Computed values

According to r2SCAN, monoclinic Y$_6$PtP$_2$Se$_3$ [C2/m] has an imaginary part of the dielectric constant due to interband transitions at 3 eV of 5.8 and an imaginary part of the dielectric constant due to interband transitions at 5 eV of 7.7.
According to r²SCAN+rVV10, fcc Ni(111) grown on hexagonal Co(0001) has a work of separation of 5.03 J m⁻², a shortest film–substrate distance of 2.46 angstrom and a Φ(Ni) − Φ(Co) of -0.13 eV.
At the r²SCAN+rVV10 with HSE06 band edges level, a hydrogen interstitial defect (H$_{\mathrm{i}}$) in hexagonal SrAs [P-62m] (in the growth limit that most favours this defect) (remark: further charges may be stable) shows a defect formation energy with E$_F$ halfway between the VBM and CBM of 0.62 eV.
At the r2SCAN level, RbCrVS3 [P21/m] shows a m$_h$* (∥ c) of 0.85 mₑ and an effective mass of holes in the b direction of 2.0 mₑ.